r2SCAN meta-GGA predicts that Ta₄RuTe₄ (C2/c) has a total spin moment per formula unit of 0.00 μB.
GGA-PBE gives Bi₂Mn₂Cs (I4/mmm) (remark: not the ground state) a total spin moment per formula unit of 8.43 μB.
HSE06 hybrid DFT gives Al₂GeO₅ (C2/c) a total spin moment per formula unit of 0.00 μB.
DFT-LDA predicts that Ni7Ge (P-6m2) has a total spin moment per formula unit of 2.02 μB.
LDA (VWN) predicts that SnRuSr₂O₆ (I4/m) (remark: another spin order may be lower) has a total spin moment per formula unit of 2.00 μB.
r2SCAN meta-GGA predicts that AlFe₂Y (R3̄m) has a total spin moment per formula unit of 0.00 μB.
r2SCAN meta-GGA predicts that RuZrSr₂O₆ (C2/m) (remark: another spin order may be lower) has a total spin moment per formula unit of 2.0 μB.
r2SCAN meta-GGA predicts that Ni₉CoMn₂ (P4/mmm) has a total spin moment per formula unit of 15.73 μB.